Computed values

formula; symmetry; method; ΔEf [eV atom⁻¹]
Heusler ScPd2In; Fm-3m; r2SCAN; -0.88